First-principles data

Compound  Space group  Functional  Remark  Cell volume V [Å³]  Number of atoms in the cell
orthorhombic Mn2Fe4PtNi5  Pmm2  r²SCAN  doubtful: it relaxed to a cell whose proportions differ from the given one's by over 8%  145.2  12